Calculated properties

SrPt2SnAs in P21/m by rMS-RPBEl → volume of the unit cell 213.6 Å³, number of atoms in the cell 10, volume per atom 21.36 Å³
hexagonal CO2 in P6_3/mmc, No. 194 by GGA-PBEsol → volume of the unit cell 125.7 Å³, number of formula units Z 4
tetragonal Zn6La4MgCa in I4/mmm, No. 139 by HSE → conventional cell volume (Z = 2) 611.1 Å³, volume per atom 25.46 Å³
monoclinic InPd3As3 in Pc, No. 7 by r²SCAN+rVV10 → cell volume V 1243 Å³, number of atoms in the cell 70
hexagonal Tl3PO4 in P6_3, No. 173 by r²SCAN+rVV10 → volume of the conventional unit cell (16 atoms) 297.4 Å³
MgHgBeS3 in Imm2 by HSE → unit cell volume (12 atoms) 246.5 Å³
triclinic C24H27N3O8SZn in P1, No. 1 by r²SCAN+rVV10 → cell volume V 583.0 Å³, number of atoms in the cell 64
CsRbBrI in P4/mmm by PET-OMAD-S (machine-learned potential) → volume of the conventional unit cell 194.3 Å³, number of atoms in the cell 4, volume per atom 48.57 Å³
Sr2FeMoO6 in P21/c by r²SCAN+U → unit cell volume (20 atoms) 246.8 Å³, volume per atom 12.34 Å³
tetragonal Ga4Mg4Ba5 in I4/m, No. 87 by r²SCAN → unit cell volume 828.4 Å³, number of formula units Z 2
hcp Mg by PBEsol, at 300 K with vibrations, on the crystal relaxed again in that → unit cell volume 46.14 Å³, number of atoms in the cell 2
orthorhombic CsPSe3 in Pbcm, No. 57 by r²SCAN+rVV10 → unit-cell volume 652.0 Å³, number of atoms in the cell 20